Computed values

At the r2SCAN+rVV10 level, Tl₂Bi₂USe₆ (space group C2/m) shows a closest U–Se contact distance of 2.85 angstrom, a closest Bi–Se contact distance of 2.93 angstrom and a closest Tl–Se contact distance of 3.25 angstrom.